First-principles data

r²SCAN gives NbZrP [Pnma] a r.m.s. amplitude of vibration of zirconium parallel to the a axis at 298 K of 0.060 Å, a r.m.s. amplitude of vibration of zirconium parallel to the b axis at 298 K of 0.057 Å, a root-mean-square displacement of zirconium along the c axis at 298 K of 0.061 Å, a r.m.s. amplitude of vibration of niobium parallel to the a axis at 298 K of 0.053 Å, a r.m.s. amplitude of vibration of niobium parallel to the b axis at 298 K of 0.056 Å and a root-mean-square displacement of niobium along the c axis at 298 K of 0.050 Å.
r²SCAN predicts that Sr3ScIrO6 [R-3c] has a root-mean-square displacement of oxygen along the c axis at 298 K of 0.075 Å and a square root of the mean-square displacement (MSD) of O along an axis normal to c at 298 K of 0.083 Å.
r²SCAN predicts that InY<sub>2</sub>SbO<sub>7</sub> [Imma] has a r.m.s. amplitude of vibration of antimony parallel to the a axis at 298 K of 0.052 Å, a r.m.s. amplitude of vibration of antimony parallel to the b axis at 298 K of 0.048 Å, a root-mean-square displacement of antimony along the c axis at 298 K of 0.051 Å, a r.m.s. amplitude of vibration of oxygen parallel to the a axis at 298 K of 0.085 Å, a r.m.s. amplitude of vibration of oxygen parallel to the b axis at 298 K of 0.076 Å and a root-mean-square displacement of oxygen along the c axis at 298 K of 0.079 Å.
r²SCAN+rVV10 predicts that CuSrSbSe<sub>3</sub> [P2<sub>1</sub>/m] has a r.m.s. amplitude of vibration of strontium parallel to the a axis at 298 K of 0.116 Å, a r.m.s. amplitude of vibration of strontium parallel to the b axis at 298 K of 0.095 Å, a root-mean-square displacement of strontium along the c axis at 298 K of 0.132 Å, a r.m.s. amplitude of vibration of copper parallel to the a axis at 298 K of 0.150 Å, a r.m.s. amplitude of vibration of copper parallel to the b axis at 298 K of 0.135 Å and a root-mean-square displacement of copper along the c axis at 298 K of 0.144 Å.
r²SCAN+U gives LiFe2F6 [P42nm] a root-mean-square displacement of lithium along the c axis at 298 K of 0.117 Å, a square root of the mean-square displacement (MSD) of Li along an axis normal to c at 298 K of 0.131 Å, a root-mean-square displacement of iron along the c axis at 298 K of 0.080 Å, a square root of the mean-square displacement (MSD) of Fe along an axis normal to c at 298 K of 0.085 Å, a root-mean-square displacement of fluorine along the c axis at 298 K of 0.099 Å and a square root of the mean-square displacement (MSD) of F along an axis normal to c at 298 K of 0.113 Å.
r²SCAN predicts that TaRhGe [Pnma] has a r.m.s. amplitude of vibration of germanium parallel to the a axis at 298 K of 0.065 Å, a r.m.s. amplitude of vibration of germanium parallel to the b axis at 298 K of 0.061 Å and a root-mean-square displacement of germanium along the c axis at 298 K of 0.063 Å.
r²SCAN gives KHo(CO3)2 [C2/c] a r.m.s. amplitude of vibration of potassium parallel to the a axis at 298 K of 0.117 Å, a r.m.s. amplitude of vibration of potassium parallel to the b axis at 298 K of 0.127 Å, a root-mean-square displacement of potassium along the c axis at 298 K of 0.152 Å, a r.m.s. amplitude of vibration of holmium parallel to the a axis at 298 K of 0.081 Å, a r.m.s. amplitude of vibration of holmium parallel to the b axis at 298 K of 0.076 Å and a root-mean-square displacement of holmium along the c axis at 298 K of 0.085 Å.
r²SCAN predicts that FeMo3S4 [P-1] has a r.m.s. amplitude of vibration of iron parallel to the a axis at 298 K of 0.149 Å, a r.m.s. amplitude of vibration of iron parallel to the b axis at 298 K of 0.096 Å, a root-mean-square displacement of iron along the c axis at 298 K of 0.102 Å, a r.m.s. amplitude of vibration of molybdenum parallel to the a axis at 298 K of 0.060 Å, a r.m.s. amplitude of vibration of molybdenum parallel to the b axis at 298 K of 0.060 Å and a root-mean-square displacement of molybdenum along the c axis at 298 K of 0.060 Å.
r²SCAN gives InAsO<sub>4</sub> [Pnma] a r.m.s. amplitude of vibration of oxygen parallel to the a axis at 298 K of 0.098 Å, a r.m.s. amplitude of vibration of oxygen parallel to the b axis at 298 K of 0.086 Å and a root-mean-square displacement of oxygen along the c axis at 298 K of 0.099 Å.
r²SCAN+U predicts that Ti<sub>2</sub>CoSr<sub>3</sub>O<sub>9</sub> [P-3m1] has a root-mean-square displacement of oxygen along the c axis at 298 K of 0.084 Å and a square root of the mean-square displacement (MSD) of O along an axis normal to c at 298 K of 0.083 Å.
r²SCAN gives MoEuO<sub>4</sub>F [P2<sub>1</sub>/c] a r.m.s. amplitude of vibration of oxygen parallel to the a axis at 298 K of 0.113 Å, a r.m.s. amplitude of vibration of oxygen parallel to the b axis at 298 K of 0.107 Å, a root-mean-square displacement of oxygen along the c axis at 298 K of 0.110 Å, a r.m.s. amplitude of vibration of fluorine parallel to the a axis at 298 K of 0.118 Å, a r.m.s. amplitude of vibration of fluorine parallel to the b axis at 298 K of 0.102 Å and a root-mean-square displacement of fluorine along the c axis at 298 K of 0.102 Å.
r²SCAN gives Na<sub>2</sub>SrMgP<sub>2</sub>O<sub>8</sub> [C2/c] a r.m.s. amplitude of vibration of sodium parallel to the a axis at 298 K of 0.124 Å, a r.m.s. amplitude of vibration of sodium parallel to the b axis at 298 K of 0.119 Å, a root-mean-square displacement of sodium along the c axis at 298 K of 0.103 Å, a r.m.s. amplitude of vibration of strontium parallel to the a axis at 298 K of 0.116 Å, a r.m.s. amplitude of vibration of strontium parallel to the b axis at 298 K of 0.093 Å and a root-mean-square displacement of strontium along the c axis at 298 K of 0.072 Å.
r²SCAN gives YGeF<sub>7</sub> [P2<sub>1</sub>/c] a r.m.s. amplitude of vibration of yttrium parallel to the a axis at 298 K of 0.067 Å, a r.m.s. amplitude of vibration of yttrium parallel to the b axis at 298 K of 0.073 Å, a root-mean-square displacement of yttrium along the c axis at 298 K of 0.071 Å, a r.m.s. amplitude of vibration of germanium parallel to the a axis at 298 K of 0.070 Å, a r.m.s. amplitude of vibration of germanium parallel to the b axis at 298 K of 0.072 Å and a root-mean-square displacement of germanium along the c axis at 298 K of 0.067 Å.
r²SCAN+rVV10 predicts that Pb(SCN)2 [C2/c] has a r.m.s. amplitude of vibration of lead parallel to the a axis at 298 K of 0.138 Å, a r.m.s. amplitude of vibration of lead parallel to the b axis at 298 K of 0.146 Å, a root-mean-square displacement of lead along the c axis at 298 K of 0.136 Å, a r.m.s. amplitude of vibration of carbon parallel to the a axis at 298 K of 0.135 Å, a r.m.s. amplitude of vibration of carbon parallel to the b axis at 298 K of 0.142 Å and a root-mean-square displacement of carbon along the c axis at 298 K of 0.131 Å.
r²SCAN gives NdRbO<sub>2</sub> [R-3m] a root-mean-square displacement of rubidium along the c axis at 298 K of 0.106 Å, a square root of the mean-square displacement (MSD) of Rb along an axis normal to c at 298 K of 0.121 Å, a root-mean-square displacement of neodymium along the c axis at 298 K of 0.086 Å, a square root of the mean-square displacement (MSD) of Nd along an axis normal to c at 298 K of 0.066 Å, a root-mean-square displacement of oxygen along the c axis at 298 K of 0.092 Å and a square root of the mean-square displacement (MSD) of O along an axis normal to c at 298 K of 0.085 Å.
r²SCAN+U predicts that Mn<sub>2</sub>RbCs<sub>2</sub>F<sub>7</sub> [I4/mmm] has a root-mean-square displacement of cesium along the c axis at 298 K of 0.119 Å, a square root of the mean-square displacement (MSD) of Cs along an axis normal to c at 298 K of 0.120 Å, a root-mean-square displacement of rubidium along the c axis at 298 K of 0.120 Å, a square root of the mean-square displacement (MSD) of Rb along an axis normal to c at 298 K of 0.124 Å, a root-mean-square displacement of manganese along the c axis at 298 K of 0.093 Å and a square root of the mean-square displacement (MSD) of Mn along an axis normal to c at 298 K of 0.089 Å.